Crystal; Functional; Remark; Result
amorphous 60HfO2–40TiO2 (mol%); r2SCAN+rVV10; a learned potential made the glass; "harmonic specific heat at 500 K 0.419 kJ/(kg K); harmonic specific heat at 600 K 0.434 kJ/(kg K)"
amorphous 42.6Al2O3–36.8SiO2–16.2TiO2–4.4La2O3 (mol%); r2SCAN+rVV10; a learned potential made the glass; "harmonic specific heat at 100 K 0.225 kJ/(kg K); harmonic specific heat at 150 K 0.373 kJ/(kg K); harmonic specific heat at 200 K 0.500 kJ/(kg K); harmonic specific heat at 250 K 0.604 kJ/(kg K); harmonic specific heat at 300 K 0.687 kJ/(kg K); harmonic specific heat at 400 K 0.805 kJ/(kg K)"
a-Hf0.8Y0.12Sr0.08O1.697N0.108; r2SCAN+rVV10; a learned potential made the glass; "harmonic specific heat at 500 K 0.333 kJ/(kg K); harmonic specific heat at 600 K 0.343 kJ/(kg K)"
a-Sb14Se64Te13S9; r2SCAN+rVV10; a learned potential made the glass; "harmonic specific heat at 100 K 0.213 kJ/(kg K); harmonic specific heat at 150 K 0.246 kJ/(kg K); harmonic specific heat at 200 K 0.261 kJ/(kg K); harmonic specific heat at 250 K 0.269 kJ/(kg K); harmonic specific heat at 300 K 0.274 kJ/(kg K); harmonic specific heat at 400 K 0.279 kJ/(kg K)"
amorphous Hf54Si24Ti11Zr11 oxide; r2SCAN+rVV10; a learned potential made the glass; "harmonic specific heat at 500 K 0.429 kJ/(kg K); harmonic specific heat at 600 K 0.447 kJ/(kg K)"
a-Si58H17N15O10 (2.235 g/cm3); r2SCAN+rVV10; a learned potential made the glass; "harmonic specific heat at 100 K 0.277 kJ/(kg K); harmonic specific heat at 150 K 0.445 kJ/(kg K); harmonic specific heat at 200 K 0.584 kJ/(kg K); harmonic specific heat at 250 K 0.694 kJ/(kg K); harmonic specific heat at 300 K 0.781 kJ/(kg K); harmonic specific heat at 400 K 0.904 kJ/(kg K)"
a-Ga30Ge14As6Te50; r2SCAN+rVV10; a learned potential made the glass; "harmonic specific heat at 100 K 0.188 kJ/(kg K); harmonic specific heat at 150 K 0.218 kJ/(kg K); harmonic specific heat at 200 K 0.231 kJ/(kg K); harmonic specific heat at 250 K 0.238 kJ/(kg K); harmonic specific heat at 300 K 0.242 kJ/(kg K); harmonic specific heat at 400 K 0.246 kJ/(kg K)"
amorphous 75.8SiO2–24.2Y2O3 (mol%); r2SCAN+rVV10; a learned potential made the glass; "harmonic specific heat at 500 K 0.718 kJ/(kg K); harmonic specific heat at 600 K 0.756 kJ/(kg K)"
amorphous 61In2O3-39Ga2O3 (mol%); r2SCAN+rVV10; a learned potential made the glass; "harmonic specific heat at 500 K 0.464 kJ/(kg K); harmonic specific heat at 600 K 0.478 kJ/(kg K)"
a-Ge41Sb25Se34; r2SCAN+rVV10; a learned potential made the glass; "harmonic specific heat at 100 K 0.205 kJ/(kg K); harmonic specific heat at 150 K 0.242 kJ/(kg K); harmonic specific heat at 200 K 0.260 kJ/(kg K); harmonic specific heat at 250 K 0.269 kJ/(kg K); harmonic specific heat at 300 K 0.274 kJ/(kg K); harmonic specific heat at 400 K 0.279 kJ/(kg K)"
a-Si0.53B0.22Ca0.18Y0.07O1.02N0.437; r2SCAN+rVV10; a learned potential made the glass; "harmonic specific heat at 500 K 0.907 kJ/(kg K); harmonic specific heat at 600 K 0.965 kJ/(kg K)"
amorphous La40Ti32Ta28 oxide; r2SCAN+rVV10; a learned potential made the glass; "harmonic specific heat at 500 K 0.431 kJ/(kg K); harmonic specific heat at 600 K 0.445 kJ/(kg K)"